hybrid DFT (HSE06) gives Al on Hf's site next to Si on Hf's site in monoclinic HfO2 (P21/c) (remark: some electrons of Al_Hf–Si_Hf(-3) may be the host's own; shallow levels aren't counted) a minimum stable defect charge q of -3 e.